First-principles data

[HSE06 hybrid DFT] Ca2CrNbO6 (P21/c), Ca 2p3/2 core level: binding energy EB (E_VBM = 0) = 343.50 eV